Calculations on Cl on O's site in Ag3NSeO3 (R3c) (in equilibrium with the phases into which the crystal would decompose) with r2SCAN with HSE06 band edges (remark: further charges may be stable) yield a formation energy for E_F in the middle of the band gap of 1.84 eV. Calculations on Ba3Sr3AuIn2 (P-62m, No. 189) with r²SCAN yield a number of 5p electrons per barium atom in filled states of 6.0, a Ba 5p-band center vs. E_F (occupied states) of -14.34 eV, a number of 5d electrons per gold atom in filled states of 9.9, an Au 5d-band center vs. E_F (occupied states) of -4.44 eV, a number of 5s electrons per indium atom in filled states of 1.7 and an In 5s-band center vs. E_F (occupied states) of -4.88 eV. With MACE-MPA-0 (machine-learned potential), we obtain for FeSbS (P21/c) an E_f of -0.37 eV atom⁻¹. With r2SCAN+rVV10, we obtain for CuTaNbS4 (P3m1, No. 156) a rigidity modulus of 34.6 GPa, a Young's modulus of 89.4 GPa, a transverse contraction ratio of 0.29, a density ρ of 6.25 g/cc and a bulk modulus of elasticity of 64.8 GPa. Calculations on a pair made of nitrogen replacing oxygen and zirconium replacing scandium in cubic scandium(III) oxide with HSE06 (remark: N_O–Zr_Sc(+5) has rearranged away from the named sites; N_O–Zr_Sc(+5) may not be converged; shallow levels aren't counted) yield a highest charge state in which the defect is stable of 5 e. With r²SCAN, we obtain for TaVRh2 (P4/mmm) a lightness (L*) of 79, an a* of 2, a CIELAB b* (+ yellow, − blue) of -2 and a C* (CIELAB color) of 3. With r²SCAN, we obtain for Na3LiCr2S6 (C2/m) a μ_0M of 0.22 T and a spin polarization ratio at the Fermi level of 89 %. With r2SCAN+rVV10, we obtain for C12H8O3S (P-1, No. 2) an elastic constant C45 of 0.1 GPa, an elastic constant C46 of -0.7 GPa and an elastic constant C56 of -0.1 GPa. With GGA-PBEsol, we obtain for PbB2HfSe6 (R-3, No. 148) a V/N of 24.6 Å^3/atom. Calculations on a (010) slab of ordered Cd0.5Zn0.5Te (Cm, No. 8) (CdZnTe2-terminated, with CdZnTe2 beneath, from the bulk band edges) with HSE06 yield a surface electron affinity (EA) of 3.81 eV. Calculations on Ca2NbO3N (Cmc21, No. 36) (600 K) with r²SCAN yield a cutoff frequency for 50% of the phonon heat transport of 71 cm-1 and a cutoff frequency for 90% of the phonon heat transport of 316 cm-1. Calculations on negative charge carriers (e⁻) in HfBe5 (P6/mmm, No. 191) with r2SCAN with spin–orbit coupling (remark: The undoped crystal's own electrons and holes change the coefficient by 10 μV/K or more up to 10²¹ per cm³ at 300 K, up to 10²¹ at 600 K and up to 10²¹ at 900 K, and the second set's often at heavier doping and lower temperature too. Those values, of which some even have their sign reversed, hang on the overlap, and on giving electrons and holes the same relaxation time. HSE06 gives these bands no gap) yield a 900 K Seebeck coefficient when doped to 1e+18 carriers per cubic centimeter of 17 uV/K, a 900 K Seebeck coefficient when doped to 1e+19 carriers per cubic centimeter of 17 uV/K, a 900 K Seebeck coefficient when doped to 1e+20 carriers per cubic centimeter of 17 uV/K and a 900 K Seebeck coefficient when doped to 1e+21 carriers per cubic centimeter of 12 uV/K. Calculations on NaLa2TaS6 (R3, No. 146) with GGA-PBEsol yield a V/N of 24.1 Å^3/atom. With GGA-PBEsol, we obtain for FePt3Ni2 (P1) (P1 order) a total magnetic moment per atom of 0.89 μB/atom. With r2SCAN+rVV10, we obtain for CsRbMgI4 (P21/m, No. 11) a convex hull distance ΔE_hull of 11 meV/atom, an atomization energy per atom of 2.85 eV atom⁻¹, a density ρ of 3.92 g/cc and a formation energy E_f calculated with spin–orbit coupling (SOC) of -1.517 eV atom⁻¹. Calculations on Ag6Mo10O33 (P-1, No. 2) with r²SCAN yield a number of 4d electrons per silver atom in filled states of 9.8, a band center ε_4d − E_VBM of occupied Ag states of -1.30 eV, a number of 4d electrons per molybdenum atom in filled states of 3.4, a band center ε_4d − E_VBM of occupied Mo states of -4.91 eV, a number of 2p electrons per oxygen atom in filled states of 4.7 and a band center ε_2p − E_VBM of occupied O states of -3.40 eV. With r²SCAN, we obtain for MnFeAlB2 (Amm2, No. 38) a volume scaling exponent of the magnetic moment of 2.23 and a bulk modulus of elasticity of 191 GPa. Calculations on TlDySe2 (R-3m) with r2SCAN+rVV10 yield a m_h* (ab plane) of 0.44 m_e and a c-axis hole mass m_h,c of 0.16 m_e. With r2SCAN+rVV10 shifted to the HSE06 gap, we obtain for Cm2GeCl2 (P-3m1, No. 164) a n_∞ of 3.53, an ion-clamped dielectric constant of 12.4, a refractive index at 589 nm of 2.63, a long-wavelength birefringence of 1.109, a Δn(589 nm) of 1.505 and a lowest photon energy with direct absorption coefficient α_dir ≥ 1 μm⁻¹ of 0.75 eV. With r²SCAN, we obtain for V2CrZn (P4/mmm, No. 123) a V 3d PDOS at E_F (states/eV/V atom) of 0.30, a Cr 3d PDOS at E_F (states/eV/Cr atom) of 0.15 and a Zn 3d PDOS at E_F (states/eV/Zn atom) of 0.007. With r2SCAN+rVV10 with HSE06 band edges, we obtain for Fm-3m PbF2(111) grown on P4/mmm K2PdCl4(100) a valence band offset of PbF2 with respect to K2PdCl4 of -1.38 eV and a conduction band offset of PbF2 with respect to K2PdCl4 of 1.00 eV. Calculations on a (100) slab of Ba3HgSnSe2S2F4 (C2221, No. 20) with r²SCAN yield a γ_surf of 0.17 J/m^2. With r2SCAN+rVV10, we obtain for amorphous Al40Si40Ca20 oxynitride with 28% N (remark: a learned potential made the glass) a harmonic specific heat at 500 K of 0.950 J g⁻¹ K⁻¹ and a harmonic specific heat at 600 K of 1.00 J g⁻¹ K⁻¹. With r2SCAN shifted to the HSE06 gap with spin–orbit coupling, we obtain for CaBi2ZrO6 (R3, No. 146) a n_∞ of 2.27, an ion-clamped dielectric constant of 5.14, a refractive index at 589 nm of 2.37, a long-wavelength birefringence of 0.064, a Δn(589 nm) of 0.083 and an Abbe number of 16.